Computed values

DFT-r2SCAN run on GdCrON (space group Pca21) finished: Bader partial charge averaged over Gd sites = 1.87 e, Bader partial charge averaged over Cr sites = 1.15 e, Bader partial charge averaged over O sites = -1.40 e, Bader partial charge averaged over N sites = -1.63 e
r2SCAN+rVV10 run on triclinic Ga2CdTeSe3 (space group P1, #1) finished: Bader partial charge averaged over Cd sites = 0.74 e, Bader partial charge averaged over Ga sites = 0.98 e, Bader partial charge averaged over Te sites = -0.46 e, Bader partial charge averaged over Se sites = -0.74 e
r2SCAN+rVV10 run on monoclinic barium lanthanum neptunium sulfide Ba2LaNpS6 (space group P21/c, #14) finished: Bader partial charge averaged over Ba sites = 1.52 e, Bader partial charge averaged over La sites = 1.90 e, Bader partial charge averaged over Np sites = 2.07 e, Bader partial charge averaged over S sites = -1.17 e
DFT-r2SCAN run on tetragonal Ca2PdZn3Al4 intermetallic (space group P-4m2, #115) finished: Bader partial charge averaged over Ca sites = 1.38 e, Bader partial charge averaged over Pd sites = -1.90 e, Bader partial charge averaged over Zn sites = -1.42 e, Bader partial charge averaged over Al sites = 0.85 e
r2SCAN+rVV10 run on monoclinic lithium copper zirconium telluride LiCuZrTe3 (space group C2/m, #12) finished: Bader partial charge averaged over Li sites = 0.88 e, Bader partial charge averaged over Cu sites = 0.11 e, Bader partial charge averaged over Zr sites = 1.75 e, Bader partial charge averaged over Te sites = -0.91 e
DFT-r2SCAN run on hexagonal strontium zirconium nitride SrZr3N4 (space group P63/mmc, #194) finished: Bader partial charge averaged over Sr sites = 1.34 e, Bader partial charge averaged over Zr sites = 2.11 e, Bader partial charge averaged over N sites = -1.92 e
r2SCAN+rVV10 run on monoclinic C15H12BrNO (space group P21, #4) finished: Bader partial charge averaged over C sites = 0.07 e, Bader partial charge averaged over H sites = 0.13 e, Bader partial charge averaged over O sites = -1.22 e, Bader partial charge averaged over N sites = -1.31 e, Bader partial charge averaged over Br sites = -0.11 e
r2SCAN+rVV10 run on triclinic C6H10N3O6PZn (space group P-1, #2) finished: Bader partial charge averaged over Zn sites = 1.36 e, Bader partial charge averaged over C sites = 0.67 e, Bader partial charge averaged over P sites = 3.88 e, Bader partial charge averaged over O sites = -1.44 e, Bader partial charge averaged over N sites = -1.28 e, Bader partial charge averaged over H sites = 0.32 e
DFT-r2SCAN run on orthorhombic yttrium americium oxide YAm4O9 (space group Imm2, #44) finished: Bader partial charge averaged over Y sites = 2.20 e, Bader partial charge averaged over Am sites = 2.29 e, Bader partial charge averaged over O sites = -1.26 e
DFT-r2SCAN run on Ca6Cu3Ge5 (space group Cm) finished: Bader partial charge averaged over Ca sites = 1.35 e, Bader partial charge averaged over Cu sites = -0.54 e, Bader partial charge averaged over Ge sites = -1.30 e
r2SCAN+U run on SrZnNi2F8 (space group Cmmm) finished: Bader partial charge averaged over Sr sites = 1.72 e, Bader partial charge averaged over Zn sites = 1.53 e, Bader partial charge averaged over Ni sites = 1.51 e, Bader partial charge averaged over F sites = -0.78 e
DFT-r2SCAN run on monoclinic Zr4BTe4 (space group C2/m, #12) finished: Bader partial charge averaged over Zr sites = 1.60 e, Bader partial charge averaged over B sites = -2.25 e, Bader partial charge averaged over Te sites = -1.04 e
r2SCAN+rVV10 run on monoclinic strontium bismuth arsenide Sr6Bi3As (space group P21/c, #14) finished: Bader partial charge averaged over Sr sites = 1.38 e, Bader partial charge averaged over Bi sites = -2.06 e, Bader partial charge averaged over As sites = -2.12 e
DFT-r2SCAN run on orthorhombic Fe2NiRh intermetallic (space group Cmmm, #65) finished: Bader partial charge averaged over Fe sites = 0.52 e, Bader partial charge averaged over Ni sites = -0.27 e, Bader partial charge averaged over Rh sites = -0.77 e
DFT-r2SCAN run on orthorhombic Co3Ni2Rh intermetallic (space group Fddd, #70) finished: Bader partial charge averaged over Co sites = 0.21 e, Bader partial charge averaged over Ni sites = -0.07 e, Bader partial charge averaged over Rh sites = -0.49 e
DFT-r2SCAN run on rhombohedral Ta2NbBe9 intermetallic (space group R-3m, #166) finished: Bader partial charge averaged over Ta sites = 0.11 e, Bader partial charge averaged over Nb sites = 0.64 e, Bader partial charge averaged over Be sites = -0.10 e
DFT-r2SCAN run on orthorhombic Ba2RhPtSn4 intermetallic (space group Amm2, #38) finished: Bader partial charge averaged over Ba sites = 1.24 e, Bader partial charge averaged over Rh sites = -1.03 e, Bader partial charge averaged over Pt sites = -1.37 e, Bader partial charge averaged over Sn sites = -0.02 e
DFT-r2SCAN run on AlHf2N MAX phase (space group P63/mmc, #194) finished: Bader partial charge averaged over Hf sites = 1.43 e, Bader partial charge averaged over Al sites = -0.88 e, Bader partial charge averaged over N sites = -1.97 e
DFT-r2SCAN run on TiSnF6 (space group C2/m) finished: Bader partial charge averaged over Ti sites = 2.55 e, Bader partial charge averaged over Sn sites = 1.76 e, Bader partial charge averaged over F sites = -0.72 e
DFT-r2SCAN run on Y6CoZn5 (space group Immm) finished: Bader partial charge averaged over Y sites = 1.46 e, Bader partial charge averaged over Co sites = -1.66 e, Bader partial charge averaged over Zn sites = -1.42 e
DFT-r2SCAN run on NbV2Ga3 (space group Cmmm) finished: Bader partial charge averaged over Nb sites = 0.56 e, Bader partial charge averaged over V sites = 0.64 e, Bader partial charge averaged over Ga sites = -0.61 e
r2SCAN+U run on orthorhombic MgMnO5As (space group P212121, #19) finished: Bader partial charge averaged over Mg sites = 1.77 e, Bader partial charge averaged over Mn sites = 1.87 e, Bader partial charge averaged over As sites = 2.84 e, Bader partial charge averaged over O sites = -1.30 e
DFT-r2SCAN run on Ca2AgSn5 (space group I-42m) finished: Bader partial charge averaged over Ca sites = 1.35 e, Bader partial charge averaged over Ag sites = -0.46 e, Bader partial charge averaged over Sn sites = -0.45 e
r2SCAN+rVV10 run on cubic cesium sodium indium iodide Cs2NaInI6 (space group Fm-3m, #225) finished: Bader partial charge averaged over Cs sites = 0.86 e, Bader partial charge averaged over Na sites = 0.86 e, Bader partial charge averaged over In sites = 1.28 e, Bader partial charge averaged over I sites = -0.64 e
DFT-r2SCAN run on beta-CuCa finished: Bader partial charge averaged over Ca sites = 1.30 e, Bader partial charge averaged over Cu sites = -1.30 e
DFT-r2SCAN run on rhombohedral Y2RhIr3 intermetallic (space group R-3m, #166) finished: Bader partial charge averaged over Y sites = 1.72 e, Bader partial charge averaged over Rh sites = -0.61 e, Bader partial charge averaged over Ir sites = -0.94 e
DFT-r2SCAN run on monoclinic Fe5Rh2Pd2 intermetallic (space group C2/m, #12) finished: Bader partial charge averaged over Fe sites = 0.37 e, Bader partial charge averaged over Rh sites = -0.46 e, Bader partial charge averaged over Pd sites = -0.48 e
DFT-r2SCAN run on tetragonal tantalum selenide TaSe4 (space group P4/mcc, #124) finished: Bader partial charge averaged over Ta sites = 1.71 e, Bader partial charge averaged over Se sites = -0.43 e
DFT-r2SCAN run on cubic ordered Hf0.25Ti0.75C (space group Pm-3m, #221) finished: Bader partial charge averaged over Hf sites = 2.04 e, Bader partial charge averaged over Ti sites = 1.79 e, Bader partial charge averaged over C sites = -1.85 e
DFT-r2SCAN run on monoclinic ordered ScHf1.5Zr0.5 (space group C2/c, #15) finished: Bader partial charge averaged over Sc sites = 1.18 e, Bader partial charge averaged over Hf sites = -0.91 e, Bader partial charge averaged over Zr sites = 0.36 e
r2SCAN+rVV10 run on La4AsPSe2 (space group P2/m) finished: Bader partial charge averaged over La sites = 1.63 e, Bader partial charge averaged over As sites = -1.78 e, Bader partial charge averaged over P sites = -1.86 e, Bader partial charge averaged over Se sites = -1.43 e
r2SCAN+rVV10 run on C7H5KOS (space group C2/c) finished: Bader partial charge averaged over K sites = 0.85 e, Bader partial charge averaged over H sites = 0.06 e, Bader partial charge averaged over C sites = 0.08 e, Bader partial charge averaged over O sites = -1.26 e, Bader partial charge averaged over S sites = -0.45 e